First-principles data

Ni3Cr4NbO12 (P1)
functional: r2SCAN+U
remark: the magnetic order is undecided
energetic preference for ferromagnetism over the lowest-lying alternative ordering: -36 meV per magnetic atom